Simulation summary

Calculations on a substitutional Cl impurity at the O site in MgGe<sub>2</sub>O<sub>5</sub> (P-1) (2i, frac. coords. 0.31 0.36 0.62, growth conditions minimizing the defect's E<sub>form</sub>) with r²SCAN with HSE06 band edges yield a formation energy for E<sub>F</sub> in the middle of the band gap of 1.50 eV.
With r²SCAN+rVV10, we obtain for AgCd<sub>2</sub>GaS<sub>4</sub>(010) covered by Mg(10-10) a shortest distance across the interface of 2.43 Å and an interface dipole (ID) of -1.06 eV.
With r²SCAN+rVV10, we obtain for Sr<sub>4</sub>As<sub>3</sub> (I-43d) a reflectivity for light of wavelength 450 nm of 35 %, a reflectivity for light of wavelength 550 nm of 21 %, a reflectivity for light of wavelength 633 nm of 16 % and a reflectivity for light of wavelength 650 nm of 15 %.
Calculations on Cu<sub>2</sub>ZnSiTe<sub>4</sub>(001) covered by Bi<sub>2</sub>OS<sub>2</sub>(001) with r²SCAN+rVV10 yield a work of interfacial separation of 0.45 J/m^2 and a shortest distance across the interface of 2.26 Å.
With DD-r²SCANH, we obtain for zircon VLuO<sub>4</sub> a computed electronic band gap of 5.46 eV. When VLuO4 (I41/amd) is measured, the band gap is 3.8 eV (single crystal).
Calculations on the (01-12) surface plane of CdCN<sub>2</sub> (R-3m) with r²SCAN yield a γ<sub>surf</sub> of 0.41 J/m^2.
Calculations on CuRb<sub>2</sub>ICl<sub>3</sub> (Aea2) with r²SCAN+rVV10 yield a hole mass along the b-axis of 1.4 m_0 and an a-axis hole mass m<sub>h</sub>,a of 1.4 m_0.
Calculations on MgMn4Si8O22 (P1) with r²SCAN+U yield a single-crystal elastic constant C11 of 185 GPa, a single-crystal elastic constant C12 of 49.8 GPa, a single-crystal elastic constant C13 of 38.1 GPa, a single-crystal elastic constant C22 of 121 GPa, a single-crystal elastic constant C23 of 32.8 GPa and a single-crystal elastic constant C33 of 167 GPa.